DFT results

Formula  Space group  Theory  Result
tetragonal Au5Ca2Ge2  P4/mmm  r2SCAN  imaginary dielectric function ε2 (interband only) at 3 eV 8.9; imaginary dielectric function ε2 (interband only) at 5 eV 5.1
hexagonal Ag3Pd2Sr  P6/mmm  r2SCAN  imaginary dielectric function ε2 (interband only) at 0.5 eV 28; imaginary dielectric function ε2 (interband only) at 0.75 eV 33; imaginary dielectric function ε2 (interband only) at 1 eV 28; imaginary dielectric function ε2 (interband only) at 1.25 eV 17; imaginary dielectric function ε2 (interband only) at 1.5 eV 14; imaginary dielectric function ε2 (interband only) at 2 eV 8.6
orthorhombic Ga3Mg13  Amm2  r2SCAN  imaginary dielectric function ε2 (interband only) at 3 eV 4.6; imaginary dielectric function ε2 (interband only) at 5 eV 0.94
tetragonal BiPd2Rh  P4/mmm  r2SCAN  imaginary dielectric function ε2 (interband only) at 0.5 eV 43; imaginary dielectric function ε2 (interband only) at 0.75 eV 45; imaginary dielectric function ε2 (interband only) at 1 eV 57; imaginary dielectric function ε2 (interband only) at 1.25 eV 50; imaginary dielectric function ε2 (interband only) at 1.5 eV 36; imaginary dielectric function ε2 (interband only) at 2 eV 34
monoclinic N5Ti6  C2/m  r2SCAN  imaginary dielectric function ε2 (interband only) at 0.5 eV 78; imaginary dielectric function ε2 (interband only) at 0.75 eV 60; imaginary dielectric function ε2 (interband only) at 1 eV 55; imaginary dielectric function ε2 (interband only) at 1.25 eV 52; imaginary dielectric function ε2 (interband only) at 1.5 eV 38; imaginary dielectric function ε2 (interband only) at 2 eV 19
CaIrGa3Al  Pmma  r2SCAN  imaginary dielectric function ε2 (interband only) at 3 eV 19; imaginary dielectric function ε2 (interband only) at 5 eV 7.6
tetragonal Al2PdV  P4/mmm  r2SCAN  imaginary dielectric function ε2 (interband only) at 3 eV 13; imaginary dielectric function ε2 (interband only) at 5 eV 7.6
tetragonal Ag2AlInPd2Zr2  P-4m2  r2SCAN  imaginary dielectric function ε2 (interband only) at 0.5 eV 22; imaginary dielectric function ε2 (interband only) at 0.75 eV 26; imaginary dielectric function ε2 (interband only) at 1 eV 32; imaginary dielectric function ε2 (interband only) at 1.25 eV 27; imaginary dielectric function ε2 (interband only) at 1.5 eV 22; imaginary dielectric function ε2 (interband only) at 2 eV 12